{"formula": "SiO2 molecular sieve with the ATO structure at 6 bar and 360 K", "case": "20% Xe in Kr, emptied to 0.02 bar", "xc": "r²SCAN-D4", "fraction released [%]": 94.4}